Calculated properties

## Rh2ZnH2 (I4/mmm, tetragonal)
r²SCAN, with independent particles results
extinction coefficient k of the film at 193 nm: 1.30
n_film(193 nm): 2.20
thickness giving an optical density (OD) of 3 at a wavelength of 193 nm: 81 nm

## C14H11ClN2O4S (P21)
HSE results
calculated band gap Eg: 4.38 eV

## BiHgO2Cl (010) surface (C2/c, monoclinic)
r²SCAN+D4 results
surface ionization potential (IP): 6.84 eV

## Ni6SbSe2 (I4mm, tetragonal)
r²SCAN results
ωp: 3.40 eV
rms electron group velocity at EF: 3.30 ×10⁵ m/s
ρ0λ product: 14.8 ×10⁻¹⁶ Ω m²
smallest intraband plasma frequency: 1.84 eV
highest plasma frequency ωp in any direction: 3.96 eV
resistivity scaling figure of merit ρλ for the best axis: 11.2 ×10⁻¹⁶ Ω m²

## Zn2Si2BiAs3 (C2, monoclinic)
HSE results
calculated band gap Eg: 1.08 eV

## TbZn12 (I4/mmm, tetragonal)
r²SCAN results
ωp: 5.90 eV
rms electron group velocity at EF: 10.8 ×10⁵ m/s
ρ0λ product: 15.9 ×10⁻¹⁶ Ω m²
smallest intraband plasma frequency: 5.14 eV
highest plasma frequency ωp in any direction: 7.17 eV
resistivity scaling figure of merit ρλ for the best axis: 11.2 ×10⁻¹⁶ Ω m²

## K2MgNpTe4 (P2/m, monoclinic)
r²SCAN+rVV10 results
cell volume per atom: 34.2 Å^3/atom

## C4H4N2S2 (P2_1/c, monoclinic)
r²SCAN+rVV10 shifted to the HSE06 gap results
refractive index at 589 nm for light polarized at 38° to a: 1.68
refractive index along the b axis at 589 nm: 2.17
refractive index (589 nm, 27° from c): 2.46

## InGa5BSb7 (R3m, rhombohedral)
PET-OMat-S+D3(BJ) (machine-learned potential) results
second-order elastic constant C44: 23.27 GPa
VRH Poisson's ratio: 0.280
Vickers hardness (empirical model): 4.008 GPa
longitudinal sound velocity vl (polycrystalline): 3.934 km/s
aggregate shear-wave velocity VS: 2.174 km/s
elastic Debye temperature θD: 237.4 K

## C6H8Cl4Hg2N2 (P-1, triclinic)
HSE06+D3(BJ) results
calculated band gap Eg: 4.11 eV

## CsRbPtH2 (R3m, rhombohedral)
SevenNet-l3i5 (machine-learned potential) results
remark: doubtful: it relaxed to a cell whose proportions differ from the given one's by over 8%
second-order elastic constant C44: 5.88 GPa
VRH Poisson's ratio: 0.320
longitudinal sound velocity vl (polycrystalline): 2.140 km/s
aggregate shear-wave velocity VS: 1.100 km/s
elastic Debye temperature θD: 115.8 K

## ScCuRhSi2 (I-4m2, tetragonal)
r²SCAN-L results
cell volume per atom: 15.1 Å^3/atom

## BaAg2GeSe2S2 (C2)
r²SCAN+rVV10 and r²SCAN results
hole–LO-phonon Fröhlich coupling αh: 1.20
binding energy E_pol of a hole polaron: 24 meV
hole-polaron mass m_pol: 0.51 m0
mean longitudinal optical phonon energy: 20 meV

## beta-TaON (P21/c), electrons
r²SCAN + spin-orbit coupling results
thermopower at 300 K for a doping level of 1e+18 cm⁻³: -485 μV K⁻¹
thermopower at 300 K for a doping level of 1e+19 cm⁻³: -290 μV K⁻¹
thermopower at 300 K for a doping level of 1e+20 cm⁻³: -121 μV K⁻¹
thermopower at 300 K for a doping level of 1e+21 cm⁻³: -56 μV K⁻¹

## Bi2Se3O10(100)/InNbO4(110) interface
r²SCAN+rVV10 results
work of interfacial separation: 0.68 J/m2
minimum distance across the interface d_min: 1.80 angstrom
interface dipole: 1.09 eV

## rutile niobium(IV) oxide
PBEsol+DMFT results
largest local d moment surviving at long times in the paramagnet: 0.167 μB
maximum equal-time d-shell moment: 1.439 μB
quasiparticle mass enhancement 1/Z: 1.168

## hafnium zirconate (HfZrO4) (P2_1/c, monoclinic), (100) facet, top layer O, then Zr, from the bulk band edges
HSE results
surface ionization potential (IP): 7.58 eV

## Au2HfAl (Fm-3m, cubic)
r²SCAN results
cell volume per atom: 17.7 Å^3/atom

## C10H14N2O8P2Zn2 (P21/c)
r²SCAN+rVV10 results
hull distance: 185 meV atom⁻¹
cohesive energy of the solid: 4.73 eV atom⁻¹
mass per unit volume: 2.07 g cm⁻³

## BaSrHfS4 (Cmmm), -0.5% biaxial strain in the (001) plane
PET-MAD-S 1.6 (machine-learned potential) results
cell volume per atom: 26.6 Å^3/atom

## amorphous In60Sn35Ga5 oxide
r²SCAN+rVV10 results
remark: a learned potential made the glass
mean Born effective charge of gallium: 3.00 e
mean Born effective charge of indium: 3.31 e
mean Born effective charge of oxygen: -2.12 e
mean Born effective charge of tin: 4.02 e

## TaNi14Zn (P4/mmm)
r²SCAN results
Fermi-level density of states: 0.98 per eV per atom

## Ac2PuO6 (Pnnm, orthorhombic)
r²SCAN+U results
formation enthalpy: -3.27 eV atom⁻¹

## Rb3OsO4(OH)2 (P2_1/m, monoclinic)
r²SCAN results
electron DOS effective mass: 12 m0
effective density of states in the conduction band at 300 K: 1.1e+21 per cm³
energy offset of the next same-spin conduction band: 0.00 eV
E_CBM(opposite spin) − E_CBM: 0.18 eV
hole effective mass mp*: 13 m0
hole DOS effective mass: 8.4 m0

## half-Heusler MgCuSb (210) surface
r²SCAN results
surface energy per unit area: 0.88 J/m2

## CaMoON2 (P1)
r²SCAN results
VB1–VB2 splitting: 0.24 eV

## Sc2SnTe4 (R-3m, rhombohedral)
r²SCAN results
modulus of rigidity: 14 GPa
tensile modulus: 36 GPa

## PrGdCu2O2Se2 (P4mm, tetragonal)
r²SCAN results
remark: 4f levels left out
hull distance: 3 meV atom⁻¹
mass per unit volume: 7.39 g cm⁻³
total magnetization excluding the 4f moments of praseodymium: 0.00 μB per formula unit

## BaLa2SnO6 (R3)
MACE-MPA-0 (machine-learned potential) results
cell volume per atom: 17.5 Å^3/atom

## Hf3Ni4Sb4 (I-42m, tetragonal)
r²SCAN results
B0: 122 GPa

## La4PTe2Se (P2/m, monoclinic)
r²SCAN+rVV10 results
ρ × λ (worst axis): 41.4 ×10⁻¹⁶ Ω m²

## Sr2CuSbS5 (Cmc2_1, orthorhombic)
HSE results
calculated min. direct gap: 0.50 eV
calculated electronic band gap Eg with SOC included: 0.39 eV
calculated lowest direct bandgap including spin-orbit interaction: 0.49 eV